Calculated properties

We ran r²SCAN+rVV10 with HSE06 band edges on Zr at the Sc position in Sc₂Se₂Te (space group Immm, no. 71) and found that its donor level (+1/0) above Ev is 1.09 eV and its donor level (+1/0) below Ec is 0.25 eV.

We ran r²SCAN with HSE06 band edges on K at the Ba position in orthorhombic BaCu₂Se₂ and found that its acceptor level (0/-1) above Ev is 0.03 eV and its acceptor level (0/-1) below Ec is 1.66 eV.